| Compound | Space group | Case | Theory | Remark | Result | lab value |
|---|---|---|---|---|---|---|
| BaCo₂Si₂ | I4/mmm, No. 139 | - | DFT-HSE06 | - | theoretical band gap 0.0 eV | - |
| AgSbO3 | Cmcm | - | SCAN | - | theoretical band gap 0.4 eV | AgSbO3 (phase not stated): band gap 2.58 eV |
| YRbO2 | R-3m | - | DFT-HSE06 | - | onset of strong absorption (10 per μm) 5.819 eV; reflectance at 589 nm 8.436 %; refractive index at 589 nm 1.819; extinction coefficient at 589 nm 0.000; refractive index at 193 nm 2.092; extinction coefficient at 193 nm 0.510 | - |
| ordered Rb₀.₅K₁.₅NaAs | P3m1, No. 156 | under uniaxial strain of -2% in the [11-20] direction | DFT-HSE06 | - | lowest optical phonon at the zone centre (negative if imaginary) 49.62 cm⁻¹ | - |
| Rh6Ir2Cu | C2/m | - | DFT-r2SCAN | - | plasma frequency 4.31 eV; rms Fermi velocity 2.80 ×10⁵ m/s; resistivity times mean free path 8.26 ×10⁻¹⁶ Ω m²; lowest plasma frequency 4.15 eV; highest plasma frequency 4.56 eV; resistivity times mean free path along best axis 7.67 ×10⁻¹⁶ Ω m² | - |
| Ti₆VTe₂ | P-62m, No. 189 | - | DFT-r2SCAN | - | reflectance (450 nm) 52 %; reflectance (550 nm) 50 %; reflectance (633 nm) 55 %; reflectance (650 nm) 56 % | - |
| wolframite-type MgWO4 | P2/c | Y substituting for W, 1 in 8 | r2SCAN+rVV10 | - | net spin moment of the cell 3 μB; largest spin moment on one atom 0.727 μB | - |
| Y₇IrSe₅ | Cmc2₁, No. 36 | - | r2SCAN+rVV10 | - | states at Fermi level with spin-orbit coupling 0.40 per eV per atom | - |
| Pd₃Al₇ | Im-3m, No. 229 | - | DFT-r2SCAN | - | interband ε2 (0.5 eV) 87; interband ε2 (0.75 eV) 44; interband ε2 (1 eV) 32; interband ε2 (1.25 eV) 20; interband ε2 (1.5 eV) 24; interband ε2 (2 eV) 26 | - |
| Ga2Te5 | Cmc21 | at 600 K | r2SCAN+rVV10 | - | median speed (heat carriers along the worst direction) 0.93 km/s; median lifetime (heat carriers along the worst direction) 22 ps | - |
| Zr₂Pd₃ | I4/mmm, No. 139 | - | DFT-r2SCAN | - | mean Bader basin volume (Zr) 13.6 Å³; mean Bader basin volume (Pd) 20.6 Å³ | - |
| Y₆WO₁₂ | R-3, No. 148 | - | DFT-r2SCAN | - | depth of the self-trapped hole's level 1.98 eV; hole self-trapping energy 0.738 eV | - |
| RhSbSe | P2₁3, No. 198 | valence-band holes | r2SCAN + spin-orbit coupling | The undoped crystal's own electrons and holes change the coefficient by 10 μV/K or more up to 10¹⁹ per cm³ at 900 K, and the second set's often at heavier doping and lower temperature too. Those values hang on the gap, and on giving electrons and holes the same relaxation time. r2SCAN usually makes a gap too narrow. HSE06 gives these bands a gap of 1.13 eV | highest power factor over relaxation time (300 K) 25 ×10¹⁰ W/(m K² s); highest power factor over relaxation time (600 K) 59 ×10¹⁰ W/(m K² s); highest power factor over relaxation time (900 K) 80 ×10¹⁰ W/(m K² s) | - |
| Ca₃Fe₂O₅Br₂ | I4/mmm, No. 139 | - | r2SCAN+U+rVV10 shifted to the HSE06 gap | - | refractive index at long wavelengths 2.02; electronic permittivity 4.09; refractive index at 589 nm 2.08; birefringence at long wavelengths 0.029; birefringence at 589 nm 0.037; Abbe number 21 | - |
| MnWO₄ (manganese tungstate) | C2/c, No. 15 | - | r2SCAN+U | - | sizes of spin moments (with spin-orbit coupling, Mn) 4.13 μB | - |
| SrAgAuIn | R3m | - | DFT-r2SCAN | - | bulk modulus 46 GPa | - |